* tetragonal Na4PuO5 in I4/m: HSE06 computed band gap 2.85 eV
* tetragonal Co2Pt3Ni in P4/mmm: EAM (force field) bulk modulus 228 GPa
* monoclinic GeTe2 in P2_1/c: r²SCAN+rVV10 computed band gap 0.20 eV; vs observed: GeTe2 (cubic): optical gap 0.7 eV (film, annealed at 200 °C, crystallised, some Te-Te bonds, Tauc plot)
* hexagonal ZrNb4S8 in P6_3/mmc: r²SCAN resistivity times mean free path along worst axis 749 ×10⁻¹⁶ Ω m²
* monoclinic InAl2As3 in Cc, Ti-for-Al substitution (site 1 of 2), 1 out of 12: HSE06 computed gap between filled and empty levels 1.801 eV, net spin moment of the cell 1 μB, largest spin moment on one atom 0.890 μB
* AgAu15In4 in P4/mmm: r²SCAN mean interband ε2 from 800 to 2500 nm 21
* monoclinic Bi4(P2Se6)3 in P2_1/c: r²SCAN+rVV10 shifted to the HSE06 gap refractive index at 589 nm (perpendicular to the ab plane) 3.40, refractive index at 589 nm (along b) 3.69, refractive index at 589 nm (along a) 3.78
* rhombohedral PrCo12B6 in R-3m: r²SCAN shear modulus 122 GPa, Young's modulus 307 GPa, Poisson ratio 0.26, density 8.03 g/cm³, hydrostatic bulk modulus 212 GPa, universal anisotropy index 0.14
* tetragonal VHfCN in P4/nmm: GGA-PBEsol lowest optical phonon at the zone centre (negative if imaginary) 108.3 cm⁻¹
* Fm-3m Pt(110) on Fdd2 TiP2S6(100): r²SCAN+rVV10 with HSE06 band edges (remark: this method failed a lab check: a barrier's change between two metals on one substrate) electron barrier 0.54 eV, hole barrier 1.79 eV
* tetragonal Y2Ag3 in I4/mmm: r²SCAN plasma frequency 4.26 eV, rms Fermi velocity 4.90 ×10⁵ m/s, resistivity times mean free path 14.3 ×10⁻¹⁶ Ω m², lowest plasma frequency 4.06 eV, highest plasma frequency 4.36 eV, resistivity times mean free path along best axis 13.9 ×10⁻¹⁶ Ω m²
* hexagonal Zr4InGaN2 in P-6m2: r²SCAN electrons per atom (filled shells, Zr 4d) 2.8, band centre from the Fermi level (filled shells, Zr 4d) -2.81 eV, electrons per atom (filled shells, In 5s) 1.1, band centre from the Fermi level (filled shells, In 5s) -5.69 eV, electrons per atom (filled shells, In 5p) 2.2, band centre from the Fermi level (filled shells, In 5p) -2.76 eV
* Rb2VAs2 in Ibam: r²SCAN+rVV10 electron density of states mass 1.1 m_e, effective density of conduction states at 300 K 2.9e+19 per cm³, distance to the next conduction band of its spin 0.72 eV, hole mass 0.31 m_e, hole density of states mass 2.5 m_e, effective density of valence states at 300 K 1e+20 per cm³
* tetragonal Ba5Ge2Si in I4/mcm: r²SCAN absorption of a small sphere in water (400 to 700 nm) 18 μm²/μm³, absorption of a small sphere in water (700 to 1350 nm) 4.9 μm²/μm³
* orthorhombic Li2Tl in Cmcm: r²SCAN states at the Fermi level per eV per atom of its element (Tl 6s) 0.038, states at the Fermi level per eV per atom of its element (Tl 6p) 0.66
* orthorhombic Ta2O2(SO4)3 in Pna2_1: r²SCAN hole mass (along c) 27 m_e, hole mass (along a) 31 m_e, hole mass (along b) 47 m_e
* orthorhombic TiSnSe4 in P222_1: LDA mean electron effective mass 0.47 m_e
* tetragonal Th3IrO4H5 in P4/mmm: r²SCAN+rVV10 formation energy -2.20 eV/atom
* PbTe2 in I4/mcm: r²SCAN+rVV10 volume 33.0 Å³/atom
* monoclinic GaAlS2Se in Cm, (100) in-plane biaxial strain of +0.5%: LDA lowest optical phonon at the zone centre (negative if imaginary) 88.10 cm⁻¹
* Y4Ga2Sn5 in P2/m: r²SCAN absorption of a small sphere in water (400 to 700 nm) 14 μm²/μm³, absorption of a small sphere in water (700 to 1350 nm) 3.9 μm²/μm³
* monoclinic Fe2O2(TeO3) in P2_1/c: r²SCAN+U energy above hull 1 meV/atom, density 5.25 g/cm³, formation energy with spin-orbit coupling -1.491 eV/atom
* orthorhombic VIrRh4 in Cmmm: r²SCAN volume 13.6 Å³/atom
* Ti2Pt2Ag in P4/mbm: r²SCAN states at Fermi level with spin-orbit coupling 0.63 per eV per atom